Simulation summary

With r2SCAN, we obtain for cubic sodium tantalum oxide a volume of the unit cell (Z = 1) of 61.39 Å³. With MACE-MPA-0 (machine-learned potential), we obtain for cubic Ga4As3P (space group P-43m) a volume of the conventional unit cell of 183.1 Å³ and a number of formula units Z of 1.